Calculated properties

r2SCAN shifted to the HSE06 gap predicts that ZnIrTeO₆ (#163) has a long-wavelength refractive index of 2.89, an electronic dielectric constant of 8.37, a zero-frequency electronic birefringence Δn(0) of 0.959, a refractive-index anisotropy at 589 nm of 0.622 and a threshold energy for direct absorption of 1 per micrometer of 1.42 eV.